Calculated properties

CsAlTi₂O₆ [#71] / r2SCAN meta-GGA / total magnetic moment 0.00 μB per formula unit
La₃Y₂Sn₃ [#193] / r2SCAN meta-GGA / total magnetic moment 2.62 μB per formula unit
rhombohedral KIO₃ [#160] / DFT (PBE) / total magnetic moment 0.00 μB per formula unit
ZnMnTeO₆ [#150] / r2SCAN+U / total magnetic moment 0.00 μB per formula unit
phenakite-type Li₂BeF₄ / r2SCAN meta-GGA / total magnetic moment 0.00 μB per formula unit
Sc₆Fe₂Al [#71] / r2SCAN meta-GGA / total magnetic moment 2.13 μB per formula unit
Sr₂MnAs₂ [#72] / r2SCAN meta-GGA / total magnetic moment 0.00 μB per formula unit
BaPdO₂ [#62] / HSEsol / total magnetic moment 0.00 μB per formula unit
Hf₃ZrC₄ [#221] / r2SCAN meta-GGA / total magnetic moment 0.00 μB per formula unit
SrFe₂As₄ [#70] / DFT (PBE) / total magnetic moment 0.00 μB per formula unit
KNaMnH₆ [#129] / rMGGAC (remark: another spin order may be lower) / total magnetic moment 3.00 μB per formula unit
CuInSnO₄ [#74] / rSCAN / total magnetic moment 0.26 μB per formula unit
Li₂SnSe₃ [#9] / HSE06+D3 / total magnetic moment 0.00 μB per formula unit
Sc₆SbS₄ [#63] / r2SCAN meta-GGA / total magnetic moment 0.00 μB per formula unit
YScV₂O₈ [#119] / r2SCAN+U / total magnetic moment 0.00 μB per formula unit
CaBiVO₅ [#61] / r2SCAN+U / total magnetic moment 0.00 μB per formula unit
Y₂Fe₂Si₂B [#12] / r2SCAN meta-GGA / total magnetic moment 0.00 μB per formula unit
Mn3Au11 [C2/m] / r2SCAN meta-GGA (remark: other calculations of this phase find no net moment) / total magnetic moment 12.90 μB per formula unit
CsCl-type HoRh / optB88-vdW (remark: 4f moments left out) / total magnetic moment 0.00 μB per formula unit
BaGaN [P4/nmm] / r2SCAN+rVV10 / total magnetic moment 0.00 μB per formula unit
Zr₃MnC [#129] / r2SCAN meta-GGA / total magnetic moment 0.00 μB per formula unit
NiVFeO₄ [#9] / PBE+U / total magnetic moment 0.00 μB per formula unit
RbMgBO₃ [#198] / r2SCAN meta-GGA / total magnetic moment 0.00 μB per formula unit
ZrMo₃ [#223] / r2SCAN meta-GGA / total magnetic moment 0.00 μB per formula unit
Ba(BrO₃)Br [#160] / r2SCAN meta-GGA / total magnetic moment 0.00 μB per formula unit
Mn₂NF [#164] / r2SCAN meta-GGA / total magnetic moment 0.37 μB per formula unit
Mn₇Al₂O₁₀ [#5] / r2SCAN+U / total magnetic moment 0.00 μB per formula unit
ScNbO₄ [#7] / r2SCAN meta-GGA / total magnetic moment 0.00 μB per formula unit
HfZrVSe₆ [#156] / LAK (remark: another spin order may be lower) / total magnetic moment 1.95 μB per formula unit
CaCdF₄ [#141] / r2SCAN meta-GGA / total magnetic moment 0.00 μB per formula unit
InCr₄NiSe₈ [#216] / HSE06 hybrid DFT (remark: doubtful; other calculations of this phase find no net moment) / total magnetic moment 10.93 μB per formula unit
HfTa2Os2B2 [Cmmm] / r2SCAN meta-GGA / total magnetic moment 0.00 μB per formula unit